Simulation summary

r2SCAN meta-GGA run on scandium trialuminide (ScAl3) [P6_3/mmc, no. 194] finished: electrical resistivity at 300 K = 17 uOhm cm
DFT (PBEsol) run on Pd5AuCu2 [I4/mmm, no. 139] (remark: doubtful) finished: electrical resistivity at 300 K = 7 uOhm cm
PBEsol+SOC run on SrRh2Sn2 [P4/nmm, no. 129] finished: electrical resistivity at 300 K = 37 uOhm cm
r2SCAN meta-GGA run on Y2ScNiCu2Al3 [Amm2, no. 38] finished: electrical resistivity at 300 K = 33 uOhm cm